monoclinic CsAc(HF2)2F2 [C2/c, monoclinic]; r2SCAN; unit cell volume: 593.6 Å³; number of atoms in the cell: 40; volume per atom: 14.84 Å³
tetragonal Zr2Co2In [P4/mbm, tetragonal]; r2SCAN; unit cell volume (10 atoms): 174.5 Å³
monoclinic BaSrMgTeO6 [Cm, monoclinic]; r2SCAN (remark: doubtful); unit cell volume: 259.4 Å³; number of atoms in the cell: 20
hexagonal HfNbP [P-62m, hexagonal]; r2SCAN; unit cell volume: 150.3 Å³; number of formula units Z: 3
tetragonal CuInBr4 [I-4, tetragonal]; PBEsol (remark: doubtful: two programs disagree under PBEsol); unit cell volume: 368.3 Å³; number of atoms in the cell: 12
tetragonal LuOs2Si2 [I4/mmm, tetragonal]; r2SCAN; unit cell volume (Z = 2): 162.7 Å³
tetragonal VNb2Mn3 [I4/mmm, tetragonal]; r2SCAN; unit cell volume (24 atoms): 320.9 Å³
orthorhombic ZrCoGe [Pnma, orthorhombic]; r2SCAN; unit cell volume (12 atoms): 184.1 Å³; volume per atom: 15.34 Å³
Ni5CuAl4 [P4/mmm]; PBEsol; unit cell volume: 115.3 Å³; number of atoms in the cell: 10
zinc-blende CdS [F-43m]; PBEsol; unit cell volume (Z = 4): 198.6 Å³; volume per atom: 24.82 Å³
Cs3RbAu4 [Pm-3m]; PBE; unit cell volume: 398.9 Å³; number of atoms in the cell: 8; volume per atom: 49.86 Å³
Gd4ScRu24 [I-43m]; PBE+U; unit cell volume: 918.7 Å³; number of formula units Z: 2; volume per atom: 15.84 Å³